Calculated properties

tetragonal RhMnLaSi2 (space group #119) / r2SCAN meta-GGA / EFG tensor eigenvalue Vzz for La -3.47 ×10²¹ V/m² / (Vxx − Vyy)/Vzz at the La site 0.58 / La quadrupolar coupling constant CQ (absolute value) 17.3 MHz / highest nuclear quadrupole resonance frequency of lanthanum 3.57 MHz / EFG tensor eigenvalue Vzz for Mn 0.75 ×10²¹ V/m² / (Vxx − Vyy)/Vzz at the Mn site 0.51
triclinic WLi4O5 (space group #2), C-for-O substitution, Wyckoff site 2i, x = 0.37, y = 0.18, z = 0.96 / r²SCAN with HSE06 band edges (remark: further charges may be stable) / no-phonon line energy for hole trapping by the defect in charge state -2 2.92 eV / reorganisation energy λ for hole capture by a centre of charge -2 1.14 eV / mean phonon energy ħω for hole capture at q = -2 70 meV / lower bound on the HR factor for hole capture at charge -2 16.4 / PL band maximum ħω_max for radiative capture of a VBM hole in charge state -2 1.78 eV
Na2CoF2Cl2 (space group C2/m), spins parallel / r2SCAN meta-GGA / net magnetic moment μ 0.4 μ_B/atom
monoclinic SnGa2Mg8 (space group #12) / r2SCAN meta-GGA / elastic tensor component C44 20.9 GPa / elastic tensor component C55 14.6 GPa / elastic tensor component C66 20.3 GPa / elastic tensor component C15 -12.0 GPa / elastic tensor component C25 3.9 GPa / elastic tensor component C35 -4.0 GPa
tetragonal InHg2AgTe4(001) surface (space group #121) / r²SCAN+rVV10 / surface electron affinity (semilocal DFT) 4.73 eV / surface semilocal IP 4.88 eV
ZnTiO3 (space group Cmc21) / r2SCAN meta-GGA / lowest zone-center optical phonon frequency (negative if imaginary) 48.47 1/cm / average κL at room temperature 3.200 W m⁻¹ K⁻¹ / direction-averaged lattice contribution to the thermal conductivity at room temperature with every element isotopically pure 3.212 W m⁻¹ K⁻¹
Ba2In17 (space group R-3m) / r2SCAN meta-GGA / orbital-resolved DOS at EF for Ba 5d (eV⁻¹ per Ba atom) 0.35 / orbital-resolved DOS at EF for In 5s (eV⁻¹ per In atom) 0.12 / orbital-resolved DOS at EF for In 5p (eV⁻¹ per In atom) 0.29
monoclinic ZrO2 (space group #14), Ge-Sr pair (Ge(Zr)–Sr(Zr)) / HSE06 hybrid DFT (remark: the host may rearrange around Ge_Zr–Sr_Zr(+1); a lower state of Ge_Zr–Sr_Zr(+1) may be missing; shallow levels aren't counted) / highest stable q 1 e
corundum-type In2O3 (space group #167), Al-for-In substitution / r²SCAN with HSE06 band edges / ZPL of the conduction-band-to-defect transition (initial charge state +1) 1.87 eV / Franck–Condon shift for electron capture at charge +1 1.14 eV / mean phonon energy ħω for electron capture at q = +1 49 meV / Huang–Rhys factor (lower bound) for electron capture in the +1 charge state 23.4 / classical activation energy for non-radiative electron capture by a centre of charge +1 0.12 eV / luminescence band maximum for radiative capture of an electron by the defect with charge +1 0.73 eV
MoTeS on ZrS2 / HSE06 with r²SCAN's spin-orbit shift / calculated bandgap of ZrS2 1.98 eV / calculated bandgap of MoTeS 1.49 eV
Li2CaGeO4 (space group I-42m), O vacancy / r²SCAN with HSE06 band edges (remark: further charges may be stable) / number of unpaired spins in charge state +2 0.00 / number of unpaired spins in charge state +1 1 / number of unpaired spins in charge state 0 0.00
tetragonal Sn4GeTe5 (space group #79) / DFT-LDA / calculated band gap 0.2 eV